Calculated properties

| formula | symmetry | functional | conventional cell volume [Å³] | number of formula units Z |
|---|---|---|---|---|
| Sc5TaIr6 | Immm | r2SCAN | 398.4 | 2 |